First-principles data

Formula, Symmetry, Method, Remark, Result
CsRbNiI5, Imm2, HSE06 hybrid DFT, -, unit-cell volume (16 atoms) 735.9 Å³
intermetallic La5Pt6, "Cmmm, #65", r2SCAN meta-GGA, -, cell volume V 544.9 Å³; number of formula units Z 2; volume per atom 24.77 Å³
wurtzite GaAs, -, GFN1-xTB (tight binding), -, unit cell volume 96.31 Å³; number of atoms in the cell 4
Li2MnHfO4 (lithium manganese hafnium oxide), "I-4m2, #119", r2SCAN+U, -, cell volume V (Z = 2) 166.6 Å³
1T-HfS2, -, vdW-DF-C09, -, unit cell volume (3 atoms) 64.09 Å³; volume per atom 21.36 Å³
TmTiGe, P4/nmm, r2SCAN meta-GGA, -, conventional cell volume (6 atoms) 121.6 Å³; volume per atom 20.27 Å³
InGa5N6 (indium gallium nitride), "P3m1, #156", vdW-DF, -, unit-cell volume 156.9 Å³; number of formula units Z 1
ZnGeN2, "P3m1, #156", DFT (PBEsol), -, unit cell volume 46.10 Å³; number of formula units Z 1; volume per atom 11.52 Å³
CuTe2 (copper telluride), "Pnma, #62", DFT (PBEsol), -, cell volume 278.5 Å³; number of formula units Z 4
Ag2HfGeO5, "Pna21, #33", r2SCAN+rVV10, -, unit cell volume 984.2 Å³; number of atoms in the cell 72; volume per atom 13.67 Å³
HfGa2, P6/mmm, r2SCAN meta-GGA, -, volume of the unit cell 51.41 Å³; number of atoms in the cell 3
Mg2CdZnS4 (magnesium cadmium zinc sulfide), "Cm, #8", DFT (PBEsol), -, unit-cell volume 354.1 Å³; number of atoms in the cell 16
TlVF6 (thallium vanadium fluoride), "R-3m, #166", DFT (PBEsol), -, unit cell volume (hexagonal axes) 373.1 Å³; number of atoms in the cell 24
NiCoMnMo4B7N7Se2S6Cl6, "P3, #143", r2SCAN+rVV10, -, unit cell volume (Z = 1) 575.8 Å³
alpha-cristobalite GeO2, P41212, PBEsol+D3(BJ), -, cell volume (Z = 4) 166.9 Å³
intermetallic Zr3Pd3Al2Ga, "Amm2, #38", MACE-MPA-0 (machine-learned potential), doubtful: it relaxed to a cell whose proportions differ from the given one's by over 8%, unit cell volume 322.5 Å³; number of atoms in the cell 18; volume per atom 17.92 Å³